Computed values

Compound  Method  CBM effective mass [m0]
artroeite (PbAl(OH)₂F₃)  r2SCAN+rVV10  0.97